Calculated properties

When the crystalline Mo$_{3}$WN$_{4}$/a-Al$_{2}$O$_{3}$ interface, with 2 interfacial O atoms per nm² is calculated with r2SCAN with HSE06 band edges (remark: a learned potential made the glass; doubtful), the barrier height Φ$_{Bp}$ is 3.764 eV.

When Al$_{2}$ZnPd$_{2}$Sc (P$\bar{3}$m1) is calculated with r²SCAN, the volume-specific absorption cross-section σ$_{abs}$/V of a small sphere in H₂O (400–700 nm) is 22 μm²/μm³ and the volume-specific absorption cross-section σ$_{abs}$/V of a small sphere in H₂O (700–1350 nm) is 4.9 μm²/μm³.

When Ce$_{2}$CN$_{2}$O$_{2}$ (P$\bar{3}$m1) (in the Sm$_{2}$CN$_{2}$O$_{2}$ lattice) is calculated with HSE06, the net spin moment is 0.29 μB per atom.

We ran r2SCAN+rVV10 on Cr$_{2}$MnTl$_{2}$Te$_{6}$ (C2/m) and found that its magnetic polarization J is 0.33 T and its spin polarization at E$_{F}$ is 75 %.

When amorphous B$_{0.6}$La$_{0.22}$Zr$_{0.18}$O$_{1.59}$ is calculated with r²SCAN (remark: a learned potential made the glass), the static dielectric constant is 11.568.

We ran r²SCAN on Cr$_{2}$GaNaO$_{8}$ (C2/m) and found that its elastic tensor component C$_{44}$ is 37.3 GPa, its elastic tensor component C$_{55}$ is 20.8 GPa, its elastic tensor component C$_{66}$ is 35.5 GPa, its elastic tensor component C$_{15}$ is -13.4 GPa, its elastic tensor component C$_{25}$ is -4.0 GPa and its elastic tensor component C$_{35}$ is -1.7 GPa.

We ran r²SCAN on Y4PdAl12 (Im-3m) and found that its enthalpy of formation is -0.56 eV/atom.

When Mn$_{2}$V (I4/mmm) is calculated with PBEsol, the DOS near E$_{F}$ (about ±0.4 eV) is 1.268 states/eV per atom.

When Mn$_{5}$NbP$_{6}$O$_{24}$ (P1) is calculated with r2SCAN+U, the elastic tensor component C$_{44}$ is 52.3 GPa, the elastic tensor component C$_{55}$ is 39.7 GPa, the elastic tensor component C$_{66}$ is 51.3 GPa, the elastic tensor component C$_{14}$ is -1.8 GPa, the elastic tensor component C$_{15}$ is 6.5 GPa and the elastic tensor component C$_{16}$ is -4.7 GPa.

When Ir$_{12}$Ca$_{2}$P$_{7}$ (P$\bar{3}$) is calculated with r²SCAN, the CIELAB lightness L* is 74, the CIE 1976 a* coordinate is 0.00, the b* is -1 and the chroma C* is 1.

When Ga$_{16}$Ir$_{3}$Y$_{4}$ (P4/mmm) is calculated with r²SCAN, the ε″ (interband, 0.5 eV) is 27, the ε″ (interband, 0.75 eV) is 22, the ε″ (interband, 1 eV) is 26, the ε″ (interband, 1.25 eV) is 30, the ε″ (interband, 1.5 eV) is 34 and the ε″ (interband, 2 eV) is 30.

When RbMoS$_{2}$O$_{8}$ (P$\bar{3}$) is calculated with r2SCAN+U, the absolute value of eQV_zz/h at the molybdenum nucleus is 1.26 MHz, the frequency of the uppermost Mo NQR line is 0.379 MHz, the electric field gradient V$_{zz}$ at S is -3.31 ×10²¹ V/m², the quadrupole asymmetry parameter for sulfur is 0.00, the absolute value of eQV_zz/h at the sulfur nucleus is 5.56 MHz and the frequency of the uppermost S NQR line is 2.78 MHz.